Task: estimate the r²SCAN result for Zr2NbGe2 (P4/mbm).
Answer: unit-cell volume (10 atoms) 185.1 Å³